Computed values

Crystal	Symmetry	Case	Method	Remark	Result	lab value
Y5In2Ge2	Cmce	-	r²SCAN	-	mean Bader atomic volume of yttrium 18.0 Å3; mean Bader atomic volume of indium 42.1 Å3; mean Bader atomic volume of germanium 33.0 Å3	-
TaWMn4	F-43m	-	r²SCAN	-	heat of formation 0.05 eV per atom	-
NiPtF2	R-3m	-	r²SCAN+U+rVV10	-	calculated VBM–CBM gap 0.00 eV	-
K4IrO5	I4	-	r²SCAN	-	effective mass of electrons 1.90 m0	-
Zr3Bi	I-4	-	r²SCAN	-	ħω_p 1.24 eV; Fermi velocity v_F (rms) 1.56 ×10⁵ m/s; ρλ 52.7 ×10⁻¹⁶ Ω m²; ħω_p,min 1.10 eV; ħω_p (max) 1.48 eV; electrical resistivity times electron mean free path (ρ·λ) for transport along the best axis 38.6 ×10⁻¹⁶ Ω m²	-
cubic tungstia	-	-	r²SCAN0	-	calculated E_g^dir 3.806 eV	WO3 (P21/c): smallest direct gap 3.5 eV (direct optical gap, photoelectrochemical)
Pt2Ge	P63/mmc	with the lattice vectors of Ni2Ge	r²SCAN	-	lowest zone-center optical phonon frequency (negative if imaginary) 86.98 1/cm	-
Ba3SrCa2Te6	C2/m	-	r²SCAN+rVV10	-	effective mass of electrons 0.38 m0	-
Ba6Pd2P	Pnnm	-	r²SCAN	-	m(P) 0.04 Bohr magnetons	-
Mg2NiO3	P-3m1	-	r²SCAN+U shifted to the HSE06 gap	-	absorption threshold for vertical transitions at α = 1 μm⁻¹ 5.34 eV; calculated offset of the absorption onset above the band gap 0.26 eV; absorption threshold for vertical transitions at α = 10 μm⁻¹ 5.67 eV; direct absorption coefficient at 589 nm 0.00 per μm; ideal solar cell efficiency for a 0.5 μm thick absorber with direct absorption only 0.0 %	-
1T-PtS2	P-3m1	-	PBEsol, with HSE06's band energies	-	acoustic phonon contribution to electron resistivity (to the nearest 5%) 50 %; τ_m (electrons) 100 fs; electron mobility along the highest-mobility axis (full matrix elements) 460 cm² V⁻¹ s⁻¹; absolute value of the Seebeck coefficient S at n = 10¹⁸ cm⁻³ (n-type, same model) 460 uV/K; electron density-of-states effective mass (HSE06) 1.40 m0; in-plane electron mobility (ab plane) 460 cm² V⁻¹ s⁻¹	-
NbNi2	Immm	-	PBEsol	-	a-axis lattice constant 2.726 Å; lattice parameter b 3.544 Å; c-axis length 7.843 Å; calculated density 9.217 g/cm3; average nearest-neighbor distance 2.559 Å	-
PbSn4Se5	R-3m	-	PBEsol	-	bulk modulus 55 GPa	-
Cs3Cu2HgCl9	P-3m1	-	r²SCAN+U+rVV10	-	m(Cu) 0.25 Bohr magnetons	-
K2CrCl5·H2O	Pnma	-	r²SCAN+U	-	first-order pressure coefficient of the electronic gap -51.9 meV/GPa; calculated hydrostatic deformation potential of the gap (dE_g/dlnV) 0.82 eV; calculated rate of change of the minimum vertical gap with the natural logarithm of volume 0.50 eV; log-log slope of magnetic moment versus volume 0.05; bulk modulus B 15.8 GPa	-
BN	F-43m	Al migration by the interstitial mechanism, zinc-blende, charge +1	HSE06	At the highest saddle the closed shell isn't the lowest electronic state	E_m (3D) 4.18 eV	-
PuSn4Te5	I4/mmm	-	HSE06	-	calculated VBM–CBM gap 0.00 eV	-
CdZn4Se2Te3	R3m	-	r²SCAN	without LO-TO splitting	top zone-centre optical mode 229 1/cm	-
CrNi7As2Te2	I4/mmm	-	r²SCAN	-	Cr 3d orbital occupancy per atom 5.1; occupied Cr 3d band center relative to the Fermi level -2.26 eV; Ni 3d orbital occupancy per atom 8.8; occupied Ni 3d band center relative to the Fermi level -2.22 eV; As 4s orbital occupancy per atom 1.7; occupied As 4s band center relative to the Fermi level -11.55 eV	-
Ba2AuAs	Fm-3m	-	HSE06	-	calculated E_g^dir 1.260 eV	-
aluminium	Im-3m	-	HSE06	-	D(E) averaged from about 0.2 eV below to about 0.2 eV above E_F 0.355 states/eV per atom; ⟨v_F⟩ 18.62 10⁵ m/s	-
Cd5S3Se2	Imm2	-	HSE06	-	calculated E_g^dir 1.673 eV	-
Y7Ni2S2	Imm2	-	r²SCAN	-	principal EFG component V_zz at the Ni site 4.11 ×10²¹ V/m²; magnitude of e²qQ/h at the Ni site 16.1 MHz; highest ν_NQR(Ni) 8.46 MHz	-
Sr2PdAuN	P4/mmm	-	HSE06	-	calculated VBM–CBM gap 0.00 eV	-